ZrTiZnAl (P4mm) was studied in r2SCAN, where its mean net atomic charge of Zr from Bader analysis equals 0.84 e, its mean net atomic charge of Ti from Bader analysis equals 0.94 e, its mean net atomic charge of Zn from Bader analysis equals -0.98 e and its mean net atomic charge of Al from Bader analysis equals -0.81 e.